DFT results

We ran DFT-r2SCAN on MnTi5N6 (C2/m) and found that its convex hull distance ΔE_hull is 23 meV per atom, its E_coh is 6.31 eV per atom, its total density of states (TDOS) at EF is 0.39 per eV per atom, its bare linear specific-heat coefficient γb is 11.0 mJ/(mol K²) and its density is 5.47 g cm⁻³.
When LaYMn2Ru2P4 (C222) is calculated with PBEsol+DMFT, the electronic specific heat coefficient is 15.55 mJ/(mol K²).
We ran DFT-r2SCAN on Mn3Al2Si3 (#2) and found that its convex hull distance ΔE_hull is 78 meV per atom, its E_coh is 4.10 eV per atom, its total density of states (TDOS) at EF is 0.31 per eV per atom, its bare linear specific-heat coefficient γb is 5.84 mJ/(mol K²) and its density is 4.94 g cm⁻³.
We ran DFT-r2SCAN on Mg4RhAu2 (#166) and found that its convex hull distance ΔE_hull is 5 meV per atom, its E_coh is 3.28 eV per atom, its total density of states (TDOS) at EF is 0.38 per eV per atom, its bare linear specific-heat coefficient γb is 6.23 mJ/(mol K²), its density is 7.73 g cm⁻³ and its E_form (SOC) is -0.567 eV per atom.
When the (100) surface of LaCoGe3 (#107) (t_film = 6.5 Å) is calculated with PBEsol+DMFT, the electronic specific heat coefficient is 5.930 mJ/(mol K²).
We ran DFT-r2SCAN on ZnF3 (#167) and found that its isochoric heat capacity CV at T = 50 K is 16.4 J/(mol K), its isochoric heat capacity CV at T = 100 K is 45.2 J/(mol K), its isochoric heat capacity CV at T = 200 K is 75.6 J/(mol K), its isochoric heat capacity CV at T = 298 K is 86.8 J/(mol K), its isochoric heat capacity CV at T = 600 K is 96.4 J/(mol K) and its isochoric heat capacity CV at T = 1000 K is 98.4 J/(mol K).
When LaPtSn2 (#63) is calculated with DFT-r2SCAN, the convex hull distance ΔE_hull is 0.0 meV per atom, the E_coh is 4.98 eV per atom, the total density of states (TDOS) at EF is 0.38 per eV per atom, the bare linear specific-heat coefficient γb is 3.60 mJ/(mol K²), the density is 9.54 g cm⁻³ and the E_form (SOC) is -0.935 eV per atom.
When HfTiZnN (#63) (double counting: fixed, bands: r2scan, kelvin: 600) is calculated with r2SCAN+DMFT at 600 K with a fixed double counting, the minimum of the magnetic-ion character at the VBM and at the CBM (DMFT, 0 if gapless or if the gap is set by a wide band) is 0.00 % and the electronic heat capacity coefficient by DMFT is 4.92 mJ/(mol K²).
We ran DFT-r2SCAN on Mn2Al5Ge5 (#63) and found that its convex hull distance ΔE_hull is 115 meV per atom, its E_coh is 3.68 eV per atom, its total density of states (TDOS) at EF is 0.34 per eV per atom, its bare linear specific-heat coefficient γb is 9.6 mJ/(mol K²) and its density is 5.13 g cm⁻³.
We ran DFT-r2SCAN on NaSr2 (#139) and found that its convex hull distance ΔE_hull is 18 meV per atom, its E_coh is 1.54 eV per atom, its total density of states (TDOS) at EF is 0.75 per eV per atom, its bare linear specific-heat coefficient γb is 5.34 mJ/(mol K²) and its density is 2.19 g cm⁻³.
We ran PBEsol+DMFT on MgFeNi2C (#123) ([100] axis strained uniaxially by -0.5%) and found that its electronic specific heat coefficient is 9.315 mJ/(mol K²).
When TmMgGa (#189) is calculated with DFT-r2SCAN, the convex hull distance ΔE_hull is 0.0 meV per atom, the total density of states (TDOS) at EF is 0.11 per eV per atom, the bare linear specific-heat coefficient γb is 0.75 mJ/(mol K²) and the density is 6.74 g cm⁻³.